First-principles data

1. Y2ErZn6Al6 (Fmmm): GGA-PBEsol (remark: another spin order may be lower) total spin moment 2.51 μB per formula unit
2. CsHgScTe3 (Cmcm): r²SCAN net magnetic moment 0.00 μB/formula unit
3. PtFe3 (P4/mmm): rSCAN magnetic moment 9.12 μB per formula unit
4. La2Zn2BN3 (Immm): r²SCAN magnetic moment 0.00 μB per formula unit
5. MgCdTe2 (P-4m2): r²SCAN total magnetic moment per formula unit 0.00 μB
6. ErPd2Si2 (I4/mmm): GGA-PBEsol (remark: other calculations of this phase find no net moment) net moment 2.52 μB/formula unit
7. SrZnSn5 (I4/mmm): r²SCAN magnetic moment 0.00 μB per formula unit
8. monoclinic tridymite (SiO2) (Cc): r²SCAN magnetic moment 0.00 μB/formula unit
9. Ti3CrPt12 (P4/mmm): r²SCAN (remark: the magnetic order is undecided) total spin moment 3.59 μB per formula unit
10. MnPbSeTe (Pmn2_1): r2SCAN+rVV10 (remark: not the ground state) net moment 5.0 μB/formula unit
11. HoMnO4 (I4_1/amd): r2SCAN+rVV10 (remark: 4f moments left out) net moment per formula unit 0.00 μB
12. Co6Cu (P-3m1): GGA-PBEsol (remark: another spin order may be lower) total magnetic moment per formula unit 9.39 μB
13. VMnCoPd (Pmmm): GGA-PBEsol (remark: doubtful; another spin order may be lower) total magnetic moment 1.90 μB per formula unit
14. MgRuSn4 (I4/mcm): r2SCAN+rVV10 total spin moment 0.00 μB per formula unit
15. PuCoC2 (Amm2): GGA-PBEsol (remark: other calculations of this phase find no net moment) total spin moment 4.78 μB/formula unit
16. Mo3O8 (P2_1/c): r2SCAN+U magnetic moment 0.00 μB per formula unit